Simulation summary

Q: What does DFT-PBEsol give for H6MgNaRh [F-43m]?
A: The cell volume V is 309.7 Å³ and the number of formula units Z is 4.

Q: What does TM give for Hg2Li2PSb [R3m]?
A: The cell volume V (hexagonal axes) is 384.8 Å³, the number of atoms in the cell is 18 and the volume per atom is 21.38 Å³.

Task: estimate the DFT-r2SCAN result for AgAl4 [I4/m].
Answer: cell volume V 163.8 Å³ and number of formula units Z 2

Q: What does rVV10 give for Bi2Cl2STe [P3m1]?
A: The cell volume V is 185.7 Å³ and the number of formula units Z is 1.

Task: estimate the DFT-r2SCAN result for IrNbOs [I41/amd].
Answer: cell volume V (Z = 8) 365.8 Å³

Q: What does DFT-HSE06 give for TiAgZnGa [P4mm]?
A: The cell volume V is 63.54 Å³ and the number of atoms in the cell is 4.

Task: estimate the DFT-r2SCAN result for Mg2ZnBN3 [I4/mmm].
Answer: cell volume V (Z = 4) 293.5 Å³

Q: What does DFT-r2SCAN give for Fe3Mo2Si [P63/mmc]?
A: The cell volume V (12 atoms) is 152.5 Å³.

Task: estimate the DFT (LDA) result for CdPb3SSe3 [P4mm].
Answer: cell volume V 203.8 Å³, number of atoms in the cell 8 and volume per atom 25.47 Å³

Task: estimate the BEEF-vdW result for AlLiS2 [I-42d].
Answer: cell volume V (16 atoms) 319.3 Å³ and volume per atom 19.96 Å³

Q: What does DFT-r2SCAN give for scheelite-type O4PrV?
A: The cell volume V is 315.1 Å³ and the number of atoms in the cell is 24.

Q: What does r2SCAN+rVV10 give for CoH6Rb3 [Fm-3m]?
A: The cell volume V is 598.5 Å³ and the number of formula units Z is 4.

Task: estimate the DFT-PBE result for rock-salt CaS [Fm-3m].
Answer: cell volume V 185.7 Å³, number of atoms in the cell 8 and volume per atom 23.21 Å³

Q: What does DFT-r2SCAN give for Bi2ClLaO4 [P4/mmm]?
A: The cell volume V is 143.1 Å³ and the number of formula units Z is 1.

Q: What does DFT-r2SCAN give for Bi2Ca6Pd [P-62m]?
A: The cell volume V (Z = 1) is 280.0 Å³.

Q: What does r2SCAN+rVV10 give for Ga2Te3 [Imm2]?
A: The cell volume V (Z = 2) is 313.3 Å³.

Q: What does DFT-PBEsol give for RbBaLaTi3O9 [Cm]?
A: The cell volume V (30 atoms) is 369.0 Å³.

Q: What does DFT-PBEsol give for BiNa2Tl [Pmmn]?
A: The cell volume V is 220.0 Å³, the number of formula units Z is 2 and the volume per atom is 27.50 Å³.

Q: What does DFT-r2SCAN give for AuRbSe2Te [C2/c]?
A: The cell volume V is 657.7 Å³ and the number of atoms in the cell is 20.

Q: What does rev-vdW-DF2 give for Pt2S3Se3Ti [R3]?
A: The cell volume V (hexagonal axes, 27 atoms) is 555.1 Å³ and the volume per atom is 20.56 Å³.

Task: estimate the PET-OMAD-S (machine-learned potential) result for MAX-phase CGaMo2.
Answer: cell volume V 104.1 Å³, number of atoms in the cell 8 and volume per atom 13.02 Å³

Q: What does r2SCAN+rVV10 give for C2H6N8O3Pb [P21/c]?
A: The cell volume V is 826.4 Å³ and the number of formula units Z is 4.

Task: estimate the r2SCAN+rVV10 result for RhPtSb [Pnma].
Answer: cell volume V (12 atoms) 203.8 Å³

Q: What does rev-vdW-DF2 give for CsBiF4 [Cmc21]?
A: The cell volume V is 556.1 Å³ and the number of formula units Z is 4.

Q: What does PET-MAD-S 1.6+D3(BJ) (machine-learned potential) give for InN3Sc2 [Immm]?
A: The cell volume V is 139.5 Å³ and the number of formula units Z is 2.

Task: estimate the DFT-r2SCAN result for Al4Po2Se3 [C2/m].
Answer: cell volume V (18 atoms) 428.7 Å³

Q: What does DFT-r2SCAN give for Al7KMgNb8O48Sr15 [R3m]?
A: The cell volume V (hexagonal axes, 240 atoms) is 2866 Å³ and the volume per atom is 11.94 Å³.

Task: estimate the DFT-PBEsol result for In3Ir2Sc3 [P-62m].
Answer: cell volume V (8 atoms) 154.4 Å³

Q: What does PET-OMat-S (machine-learned potential) give for Ga4Al3In3P4Sb6 [Cm]?
A: The cell volume V is 1113 Å³ and the number of atoms in the cell is 40.

Task: estimate the DFT-r2SCAN result for Co2LaMgP2 [P-3m1].
Answer: cell volume V (Z = 1) 93.80 Å³

Q: What does DFT-PBEsol give for Nb4AlC2As [P-6m2]?
A: The cell volume V is 113.7 Å³ and the number of formula units Z is 1.

Q: What does EAM (force field) give for CoCu3Ni3 [R3m]?
A: The cell volume V (hexagonal axes) is 237.8 Å³ and the number of formula units Z is 3.